First-principles data

## RbTl2TiI6 (P1)
r2SCAN+U+rVV10 results
mean Ti spin moment together with the spin it induces in its surroundings: 1 μ_B

## Ag2NbV2S6 (P-1)
r2SCAN results
mean V spin moment together with the spin it induces in its surroundings: 2.08 μ_B

## Ca<sub>2</sub>MnVO<sub>7</sub> (Cm)
r2SCAN+U results
mean Mn spin moment together with the spin it induces in its surroundings: 2 μ_B

## Rb<sub>4</sub>VBr<sub>6</sub> (R-3c)
r2SCAN+U+rVV10 results
mean V spin moment together with the spin it induces in its surroundings: 3 μ_B